We ran r²SCAN+rVV10 with HSE06 band edges on Al at the Sn position in La3CuSnSe7 (No. 173) (defect formation energy minimized over growth conditions) (remark: further charges may be stable) and found that its defect formation energy of the 0 charge state for E_F at the valence band edge is 0.36 eV and its defect formation energy of the -1 charge state for E_F at the valence band edge is 0.59 eV.

We ran r²SCAN+rVV10 with HSE06 band edges on La on Sr's site in SrMg2As2 (P-3m1) (in the growth that favours it most) (remark: further charges may be stable) and found that its defect formation energy of the +1 charge state for E_F at the valence band edge is -1.46 eV and its defect formation energy of the 0 charge state for E_F at the valence band edge is 0.46 eV.